Simulation summary

| formula | space group | functional | superconducting transition temperature for μ* = 0.10 [K] | superconducting transition temperature for μ* = 0.16 [K] |
|---|---|---|---|---|
| HfTa3C4 | Pm-3m | r²SCAN | 10 | 6.2 |
| Al9 Ni2 Sr1 | P6/mmm | r²SCAN | 0.24 | 0.00 |
| Cu2 Mg3 Pd1 Y3 | P-62m | r²SCAN | 2.0 | 0.72 |
| C4 Ta1 Ti3 | Pm-3m | PBEsol + spin-orbit coupling | 1.0 | 0.00 |